low-BaSi2O5 / r²SCAN+rVV10 / unit cell volume (Z = 4): 474.6 Å³